First-principles data

As1 Cu1 Ge1 S1 (R3m) by HSE06+SOC -> relaxation-time-normalized electrical conductivity of the undoped crystal at room temperature 0.00081 ×10¹⁸ per Ω m s, relaxation-time-normalized electrical conductivity of the undoped crystal at 600 K 0.10 ×10¹⁸ per Ω m s, relaxation-time-normalized electrical conductivity of the undoped crystal at 900 K 0.73 ×10¹⁸ per Ω m s
Ga2 Ru1 (Fddd) by r2SCAN+SOC (remark: The undoped crystal's own electrons and holes change the coefficient by 10 μV/K or more up to 10¹⁹ per cm³ at 600 K and up to 10¹⁹ at 900 K, and the second set's often at heavier doping and lower temperature too. Those values hang on the gap, and on giving electrons and holes the same relaxation time. HSE06 gives these bands a gap of 0.59 eV) -> undoped conductivity σ along lattice vector c divided by scattering time τ at room temperature 0.015 ×10¹⁸ per Ω m s, undoped conductivity σ along lattice vector c divided by scattering time τ at 600 K 0.49 ×10¹⁸ per Ω m s, undoped conductivity σ along lattice vector c divided by scattering time τ at 900 K 2.0 ×10¹⁸ per Ω m s